{"formula": "2H-silver gallium oxide", "sg": "P6₃/mmc, hexagonal", "case": "n-type carriers", "xc": "r2SCAN with spin–orbit coupling", "remark": "The undoped crystal's own electrons and holes change the coefficient by 10 μV/K or more up to 10¹⁸ per cm³ at 900 K, and the second set's often at heavier doping and lower temperature too. Those values hang on the gap, and on giving electrons and holes the same relaxation time. r2SCAN usually makes a gap too narrow. HSE06 gives these bands a gap of 2.05 eV", "Seebeck coefficient S at T = 900 K and doping concentration 1e+18 cm⁻³ [uV/K]": -496, "Seebeck coefficient S at T = 900 K and doping concentration 1e+19 cm⁻³ [uV/K]": -316, "Seebeck coefficient S at T = 900 K and doping concentration 1e+20 cm⁻³ [uV/K]": -139}
{"formula": "Cd5Te4S", "sg": "R3m", "case": "holes", "xc": "HSE06 with spin–orbit coupling", "Seebeck coefficient S at T = 900 K and doping concentration 1e+18 cm⁻³ [uV/K]": 502, "Seebeck coefficient S at T = 900 K and doping concentration 1e+19 cm⁻³ [uV/K]": 338, "Seebeck coefficient S at T = 900 K and doping concentration 1e+20 cm⁻³ [uV/K]": 176, "Seebeck coefficient S at T = 900 K and doping concentration 1e+21 cm⁻³ [uV/K]": 84}
{"formula": "Hg₂INaO₂", "sg": "P6₂22, hexagonal", "case": "n-type carriers", "xc": "HSE06 with spin–orbit coupling", "Seebeck coefficient S at T = 900 K and doping concentration 1e+18 cm⁻³ [uV/K]": -538, "Seebeck coefficient S at T = 900 K and doping concentration 1e+19 cm⁻³ [uV/K]": -342, "Seebeck coefficient S at T = 900 K and doping concentration 1e+20 cm⁻³ [uV/K]": -159}
{"formula": "Ba3In2O5F2", "sg": "I4/mmm", "case": "electrons", "xc": "HSE06 with spin–orbit coupling", "Seebeck coefficient S at T = 900 K and doping concentration 1e+18 cm⁻³ [uV/K]": -523, "Seebeck coefficient S at T = 900 K and doping concentration 1e+19 cm⁻³ [uV/K]": -326, "Seebeck coefficient S at T = 900 K and doping concentration 1e+20 cm⁻³ [uV/K]": -143}
{"formula": "AuBr", "sg": "P42/ncm", "case": "electrons", "xc": "r2SCAN with spin–orbit coupling", "Seebeck coefficient S at T = 900 K and doping concentration 1e+18 cm⁻³ [uV/K]": -704, "Seebeck coefficient S at T = 900 K and doping concentration 1e+19 cm⁻³ [uV/K]": -507, "Seebeck coefficient S at T = 900 K and doping concentration 1e+20 cm⁻³ [uV/K]": -319, "Seebeck coefficient S at T = 900 K and doping concentration 1e+21 cm⁻³ [uV/K]": -161}
{"formula": "Ag₂GaInTe₄", "sg": "I4̄2m, tetragonal", "case": "positive charge carriers (holes)", "xc": "HSE06 with spin–orbit coupling", "Seebeck coefficient S at T = 900 K and doping concentration 1e+18 cm⁻³ [uV/K]": -30, "Seebeck coefficient S at T = 900 K and doping concentration 1e+19 cm⁻³ [uV/K]": 365, "Seebeck coefficient S at T = 900 K and doping concentration 1e+20 cm⁻³ [uV/K]": 222, "Seebeck coefficient S at T = 900 K and doping concentration 1e+21 cm⁻³ [uV/K]": 96}
{"formula": "Mg2Pb", "sg": "Fm-3m", "case": "electrons", "xc": "r2SCAN with spin–orbit coupling", "remark": "The undoped crystal's own electrons and holes change the coefficient by 10 μV/K or more up to 10²⁰ per cm³ at 300 K, up to 10²⁰ at 600 K and up to 10²⁰ at 900 K, and the second set's often at heavier doping and lower temperature too. Those values hang on the overlap, and on giving electrons and holes the same relaxation time. r2SCAN can close a real gap. HSE06 gives these bands no gap", "Seebeck coefficient S at T = 900 K and doping concentration 1e+18 cm⁻³ [uV/K]": -83, "Seebeck coefficient S at T = 900 K and doping concentration 1e+19 cm⁻³ [uV/K]": -87, "Seebeck coefficient S at T = 900 K and doping concentration 1e+20 cm⁻³ [uV/K]": -111, "Seebeck coefficient S at T = 900 K and doping concentration 1e+21 cm⁻³ [uV/K]": -112}
{"formula": "claudetite I (arsenic(III) oxide)", "case": "positive charge carriers (holes)", "xc": "HSE06 with spin–orbit coupling", "Seebeck coefficient S at T = 900 K and doping concentration 1e+18 cm⁻³ [uV/K]": 795, "Seebeck coefficient S at T = 900 K and doping concentration 1e+19 cm⁻³ [uV/K]": 597, "Seebeck coefficient S at T = 900 K and doping concentration 1e+20 cm⁻³ [uV/K]": 399, "Seebeck coefficient S at T = 900 K and doping concentration 1e+21 cm⁻³ [uV/K]": 206}
{"formula": "O₆P₂Pd", "sg": "C2/c, monoclinic", "case": "n-type carriers", "xc": "r2SCAN with spin–orbit coupling", "Seebeck coefficient S at T = 900 K and doping concentration 1e+18 cm⁻³ [uV/K]": -796, "Seebeck coefficient S at T = 900 K and doping concentration 1e+19 cm⁻³ [uV/K]": -597, "Seebeck coefficient S at T = 900 K and doping concentration 1e+20 cm⁻³ [uV/K]": -399, "Seebeck coefficient S at T = 900 K and doping concentration 1e+21 cm⁻³ [uV/K]": -199}
{"formula": "As₄Ca₃Cu₂Mg₂", "sg": "P3̄m1, trigonal", "case": "positive charge carriers (holes)", "xc": "r2SCAN with spin–orbit coupling", "remark": "The undoped crystal's own electrons and holes change the coefficient by 10 μV/K or more up to 10¹⁸ per cm³ at 600 K and up to 10¹⁹ at 900 K, and the second set's often at heavier doping and lower temperature too. Those values hang on the gap, and on giving electrons and holes the same relaxation time. r2SCAN usually makes a gap too narrow. HSE06 gives these bands a gap of 0.87 eV", "Seebeck coefficient S at T = 900 K and doping concentration 1e+18 cm⁻³ [uV/K]": 144, "Seebeck coefficient S at T = 900 K and doping concentration 1e+19 cm⁻³ [uV/K]": 282, "Seebeck coefficient S at T = 900 K and doping concentration 1e+20 cm⁻³ [uV/K]": 159}
{"formula": "Ag₂MgSnTe₄", "sg": "I4̄2m, tetragonal", "case": "n-type carriers", "xc": "HSE06 with spin–orbit coupling", "Seebeck coefficient S at T = 900 K and doping concentration 1e+18 cm⁻³ [uV/K]": -376, "Seebeck coefficient S at T = 900 K and doping concentration 1e+19 cm⁻³ [uV/K]": -318, "Seebeck coefficient S at T = 900 K and doping concentration 1e+20 cm⁻³ [uV/K]": -179, "Seebeck coefficient S at T = 900 K and doping concentration 1e+21 cm⁻³ [uV/K]": -75}
{"formula": "AlCaF₆Na", "sg": "P321, trigonal", "case": "n-type carriers", "xc": "r2SCAN with spin–orbit coupling", "Seebeck coefficient S at T = 900 K and doping concentration 1e+18 cm⁻³ [uV/K]": -568, "Seebeck coefficient S at T = 900 K and doping concentration 1e+19 cm⁻³ [uV/K]": -371, "Seebeck coefficient S at T = 900 K and doping concentration 1e+20 cm⁻³ [uV/K]": -184}
{"formula": "AgHgPS4", "sg": "Pc", "case": "electrons", "xc": "r2SCAN with spin–orbit coupling", "Seebeck coefficient S at T = 900 K and doping concentration 1e+18 cm⁻³ [uV/K]": -524, "Seebeck coefficient S at T = 900 K and doping concentration 1e+19 cm⁻³ [uV/K]": -329, "Seebeck coefficient S at T = 900 K and doping concentration 1e+20 cm⁻³ [uV/K]": -166, "Seebeck coefficient S at T = 900 K and doping concentration 1e+21 cm⁻³ [uV/K]": -87}
{"formula": "Ba₂Bi₂S₅", "sg": "C2/m, monoclinic", "case": "n-type carriers", "xc": "HSE06 with spin–orbit coupling", "Seebeck coefficient S at T = 900 K and doping concentration 1e+18 cm⁻³ [uV/K]": -652, "Seebeck coefficient S at T = 900 K and doping concentration 1e+19 cm⁻³ [uV/K]": -462, "Seebeck coefficient S at T = 900 K and doping concentration 1e+20 cm⁻³ [uV/K]": -272, "Seebeck coefficient S at T = 900 K and doping concentration 1e+21 cm⁻³ [uV/K]": -103}
{"formula": "AgGeRhS₄", "sg": "Imma, orthorhombic", "case": "n-type carriers", "xc": "r2SCAN with spin–orbit coupling", "remark": "The undoped crystal's own electrons and holes change the coefficient by 10 μV/K or more up to 10¹⁸ per cm³ at 900 K, and the second set's often at heavier doping and lower temperature too. Those values hang on the gap, and on giving electrons and holes the same relaxation time. r2SCAN usually makes a gap too narrow. HSE06 gives these bands a gap of 1.52 eV", "Seebeck coefficient S at T = 900 K and doping concentration 1e+18 cm⁻³ [uV/K]": -590, "Seebeck coefficient S at T = 900 K and doping concentration 1e+19 cm⁻³ [uV/K]": -500, "Seebeck coefficient S at T = 900 K and doping concentration 1e+20 cm⁻³ [uV/K]": -309, "Seebeck coefficient S at T = 900 K and doping concentration 1e+21 cm⁻³ [uV/K]": -137}
{"formula": "Al₄BaCaO₈", "sg": "P3̄1m, trigonal", "case": "positive charge carriers (holes)", "xc": "HSE06 with spin–orbit coupling", "Seebeck coefficient S at T = 900 K and doping concentration 1e+18 cm⁻³ [uV/K]": 842, "Seebeck coefficient S at T = 900 K and doping concentration 1e+19 cm⁻³ [uV/K]": 644, "Seebeck coefficient S at T = 900 K and doping concentration 1e+20 cm⁻³ [uV/K]": 446, "Seebeck coefficient S at T = 900 K and doping concentration 1e+21 cm⁻³ [uV/K]": 249}
{"formula": "Ba₂BiO₆Sb", "sg": "C2/m, monoclinic", "case": "positive charge carriers (holes)", "xc": "HSE06 with spin–orbit coupling", "Seebeck coefficient S at T = 900 K and doping concentration 1e+18 cm⁻³ [uV/K]": 722, "Seebeck coefficient S at T = 900 K and doping concentration 1e+19 cm⁻³ [uV/K]": 524, "Seebeck coefficient S at T = 900 K and doping concentration 1e+20 cm⁻³ [uV/K]": 327, "Seebeck coefficient S at T = 900 K and doping concentration 1e+21 cm⁻³ [uV/K]": 135}
{"formula": "IrNbO₆Sr₂", "sg": "C2/m, monoclinic", "case": "positive charge carriers (holes)", "xc": "HSE06 with spin–orbit coupling", "Seebeck coefficient S at T = 900 K and doping concentration 1e+18 cm⁻³ [uV/K]": 831, "Seebeck coefficient S at T = 900 K and doping concentration 1e+19 cm⁻³ [uV/K]": 633, "Seebeck coefficient S at T = 900 K and doping concentration 1e+20 cm⁻³ [uV/K]": 434, "Seebeck coefficient S at T = 900 K and doping concentration 1e+21 cm⁻³ [uV/K]": 236}
{"formula": "Hf₂Ni₄Sb₄Zr", "sg": "I4̄2m, tetragonal", "case": "n-type carriers", "xc": "HSE06 with spin–orbit coupling", "Seebeck coefficient S at T = 900 K and doping concentration 1e+18 cm⁻³ [uV/K]": -257, "Seebeck coefficient S at T = 900 K and doping concentration 1e+19 cm⁻³ [uV/K]": -482, "Seebeck coefficient S at T = 900 K and doping concentration 1e+20 cm⁻³ [uV/K]": -304, "Seebeck coefficient S at T = 900 K and doping concentration 1e+21 cm⁻³ [uV/K]": -133}
{"formula": "Cl₂O₅Sb₄", "sg": "P2₁/c, monoclinic", "case": "positive charge carriers (holes)", "xc": "r2SCAN with spin–orbit coupling", "Seebeck coefficient S at T = 900 K and doping concentration 1e+18 cm⁻³ [uV/K]": 608, "Seebeck coefficient S at T = 900 K and doping concentration 1e+19 cm⁻³ [uV/K]": 411, "Seebeck coefficient S at T = 900 K and doping concentration 1e+20 cm⁻³ [uV/K]": 229, "Seebeck coefficient S at T = 900 K and doping concentration 1e+21 cm⁻³ [uV/K]": 114}
{"formula": "As₄GeSnZn₂", "sg": "I4̄, tetragonal", "case": "n-type carriers", "xc": "HSE06 with spin–orbit coupling", "Seebeck coefficient S at T = 900 K and doping concentration 1e+18 cm⁻³ [uV/K]": -340, "Seebeck coefficient S at T = 900 K and doping concentration 1e+19 cm⁻³ [uV/K]": -203, "Seebeck coefficient S at T = 900 K and doping concentration 1e+20 cm⁻³ [uV/K]": -159}
{"formula": "Cr₂O₈Zr", "sg": "P3̄m1, trigonal", "case": "n-type carriers", "xc": "HSE06 with spin–orbit coupling", "Seebeck coefficient S at T = 900 K and doping concentration 1e+18 cm⁻³ [uV/K]": -758, "Seebeck coefficient S at T = 900 K and doping concentration 1e+19 cm⁻³ [uV/K]": -559, "Seebeck coefficient S at T = 900 K and doping concentration 1e+20 cm⁻³ [uV/K]": -362, "Seebeck coefficient S at T = 900 K and doping concentration 1e+21 cm⁻³ [uV/K]": -174}
{"formula": "AsBaF", "sg": "Cmcm, orthorhombic", "case": "positive charge carriers (holes)", "xc": "r2SCAN with spin–orbit coupling", "remark": "The undoped crystal's own electrons and holes change the coefficient by 10 μV/K or more up to 10²⁰ per cm³ at 300 K, up to 10²¹ at 600 K and up to 10²¹ at 900 K, and the second set's often at heavier doping and lower temperature too. Those values, of which some even have their sign reversed, hang on the overlap, and on giving electrons and holes the same relaxation time. r2SCAN can close a real gap. HSE06 gives these bands no gap", "Seebeck coefficient S at T = 900 K and doping concentration 1e+18 cm⁻³ [uV/K]": 1, "Seebeck coefficient S at T = 900 K and doping concentration 1e+19 cm⁻³ [uV/K]": 1, "Seebeck coefficient S at T = 900 K and doping concentration 1e+20 cm⁻³ [uV/K]": 1, "Seebeck coefficient S at T = 900 K and doping concentration 1e+21 cm⁻³ [uV/K]": 0}
{"formula": "Sr3LaTa3O12", "sg": "R3m", "case": "electrons", "xc": "r2SCAN with spin–orbit coupling", "Seebeck coefficient S at T = 900 K and doping concentration 1e+18 cm⁻³ [uV/K]": -751, "Seebeck coefficient S at T = 900 K and doping concentration 1e+19 cm⁻³ [uV/K]": -553, "Seebeck coefficient S at T = 900 K and doping concentration 1e+20 cm⁻³ [uV/K]": -356, "Seebeck coefficient S at T = 900 K and doping concentration 1e+21 cm⁻³ [uV/K]": -170}